{"formula": "Pd2Au3Zn", "sg": "P-1", "xc": "DFT-r2SCAN", "density of states at the Fermi energy including spin-orbit interaction [per eV per atom]": 0.34}
{"formula": "Ca4Pu3TiN8", "sg": "R-3m", "xc": "DFT-r2SCAN", "density of states at the Fermi energy including spin-orbit interaction [per eV per atom]": 0.41}
{"formula": "Sc2Te3 (scandium sesquitelluride)", "sg": "Fddd", "xc": "r2SCAN+rVV10", "density of states at the Fermi energy including spin-orbit interaction [per eV per atom]": 0.018}
{"formula": "RbAg2HfCl8", "sg": "P-1", "xc": "r2SCAN+rVV10", "density of states at the Fermi energy including spin-orbit interaction [per eV per atom]": 0.16}
{"formula": "Ti12PtSn3", "sg": "Pmmm", "xc": "DFT-r2SCAN", "density of states at the Fermi energy including spin-orbit interaction [per eV per atom]": 0.76}
{"formula": "Y3IrAl3SnSi", "sg": "P-6", "xc": "DFT-r2SCAN", "density of states at the Fermi energy including spin-orbit interaction [per eV per atom]": 0.25}
{"formula": "Hf4Zn3In", "sg": "Pmmm", "xc": "DFT-r2SCAN", "density of states at the Fermi energy including spin-orbit interaction [per eV per atom]": 0.65}
{"formula": "ordered Ta0.5Nb2.5Ru", "sg": "I4/mmm", "xc": "DFT-r2SCAN", "density of states at the Fermi energy including spin-orbit interaction [per eV per atom]": 0.47, "cohesive energy Ec including the spin-orbit interaction [eV atom⁻¹]": 6.67}
{"formula": "Ti2SnP", "sg": "R3m", "xc": "DFT-r2SCAN", "density of states at the Fermi energy including spin-orbit interaction [per eV per atom]": 0.67}
{"formula": "LaRhIrSi2", "sg": "I-4m2", "xc": "DFT-r2SCAN", "density of states at the Fermi energy including spin-orbit interaction [per eV per atom]": 0.37, "cohesive energy Ec including the spin-orbit interaction [eV atom⁻¹]": 6.09}
{"formula": "Sc3Co2Sn4", "sg": "C2/m", "xc": "DFT-r2SCAN", "density of states at the Fermi energy including spin-orbit interaction [per eV per atom]": 0.46}
{"formula": "Au6Al2Sn", "sg": "C2/m", "xc": "DFT-r2SCAN", "density of states at the Fermi energy including spin-orbit interaction [per eV per atom]": 0.30}
{"formula": "Ba6Bi2AsS", "sg": "P21/c", "xc": "r2SCAN+rVV10", "density of states at the Fermi energy including spin-orbit interaction [per eV per atom]": 0.38}
{"formula": "Ba3Pt4Zn2In2", "sg": "P-3m1", "xc": "DFT-r2SCAN", "density of states at the Fermi energy including spin-orbit interaction [per eV per atom]": 0.39}
{"formula": "ScHfSnC", "sg": "P-3m1", "xc": "DFT-r2SCAN", "density of states at the Fermi energy including spin-orbit interaction [per eV per atom]": 0.41}
{"formula": "Sc4BiSbTe2", "sg": "P2/m", "xc": "r2SCAN+rVV10", "density of states at the Fermi energy including spin-orbit interaction [per eV per atom]": 0.55}
{"formula": "Ba2AuZn", "sg": "R3m", "xc": "r2SCAN+rVV10", "density of states at the Fermi energy including spin-orbit interaction [per eV per atom]": 0.92}
{"formula": "WMn3Pt12", "sg": "P4/mmm", "xc": "DFT-r2SCAN", "density of states at the Fermi energy including spin-orbit interaction [per eV per atom]": 0.68, "cohesive energy Ec including the spin-orbit interaction [eV atom⁻¹]": 5.37}
{"formula": "Ba2Pt3AuIn4", "sg": "P-4m2", "xc": "DFT-r2SCAN", "density of states at the Fermi energy including spin-orbit interaction [per eV per atom]": 0.51}